Simulation summary

| formula | symmetry | system | method | result |
|---|---|---|---|---|
| rhombohedral V$_2$Mn$_3$CoGa$_2$ | R3m, no. 160 | - | DFT-r2SCAN | shear modulus 54.4 GPa; Young's modulus 141 GPa; Poisson ratio 0.29; density 7.22 g/cm³; hydrostatic bulk modulus 113 GPa; universal anisotropy index 5.0 |
| tetragonal Ba$_4$CaZn$_5$ | P4/mmm, no. 123 | - | DFT-r2SCAN | shear modulus 15.7 GPa; Young's modulus 38.8 GPa; Poisson ratio 0.24; density 4.78 g/cm³; hydrostatic bulk modulus 24.4 GPa; universal anisotropy index 0.18 |
| KY4Bi2Te3 | R-3m | - | r²SCAN+rVV10 | net moment 0.00 μB/atom |
| Nb3Au2 | I4/mmm | - | PBEsol with spin–orbit coupling | plasma energy (a) 4.6 eV; plasma energy (c) 3.4 eV |
| tetragonal CaMnSb$_2$ | P4/nmm, no. 129 | +3% biaxial strain in the (001) plane | DFT-PBEsol | largest spin moment on one atom 3.482 μB; energy relative to the unstrained cell 14.05 meV/atom; mean in-plane stress, positive in tension 2.988 GPa |
| trigonal Ga$_2$SiGeO$_6$ | P31m, no. 157 | at 9 GPa | DFT-r2SCAN | hole mass (harmonic mean over directions) 0.973 m_e |
| orthorhombic NbNi$_3$P$_3$ | Pmmn, no. 59 | - | r²SCAN+rVV10 | density 6.45 g/cm³; energy above competing phases 125 meV/atom; cohesive energy 5.17 eV/atom; states at Fermi level 0.39 per eV per atom |
| monoclinic NaCrGeS$_3$ | P2$_1$/m, no. 11 | - | r²SCAN+rVV10 | electron mass (along b) 0.90 m_e; electron mass (at 5° from [10−1]) 4.0 m_e; electron mass (at 23° from the normal to the bc plane) 8.6 m_e |
| (10$\bar{1}$2)-oriented 6H-Ba$_3$Cr$_2$MoO$_9$ surface | - | outermost layer Ba (out of BaO$_2$), subsurface half a plane of Ba, 2 O (out of BaO$_2$) and Cr | r²SCAN+U | surface energy 1.24 J/m2 |
| orthorhombic ScCrO$_2$Br$_2$ | Pmm2, no. 25 | - | r²SCAN+U+rVV10 | mean electron mass 1.50 m_e |
| monoclinic Fr$_2$Cd$_2$Te$_2$S | C2/m, no. 12 | - | r²SCAN+rVV10 | electrons per atom (filled shells, S 3p) 5.3; band centre from the valence band top (filled shells, S 3p) -1.16 eV |
| orthorhombic ScMn$_6$Fe$_6$ | Immm, no. 71 | - | DFT-r2SCAN | states at the Fermi level per eV per atom of its element (Sc 3d) 0.66; states at the Fermi level per eV per atom of its element (Mn 3d) 0.44; states at the Fermi level per eV per atom of its element (Fe 3d) 0.60 |
| tetragonal CuSn$_4$ | I4/mmm, no. 139 | - | DFT-r2SCAN | unscreened plasma energy of free electrons 8.56 eV; lowest plasmon 13.54 eV; plasmonic quality −ε1/ε2 at 633 nm 2.1; sunlight absorbed by an opaque piece 13 %; daylight through a 10 nm film 20 %; width of hyperbolic range 0.00 eV |
| XA-type Fe$_2$CoSi | - | - | DFT-r2SCAN | bulk modulus 216 GPa |
| rhombohedral MnBO$_3$ | R$\bar{3}$c, no. 167 | - | SevenNet-l3i5 (machine-learned potential) | volume 9.5 Å³/atom |
| monoclinic Ba$_6$IrIn$_2$ | P2$_1$/c, no. 14 | - | DFT-r2SCAN | elastic constant (C46) 0.4 GPa |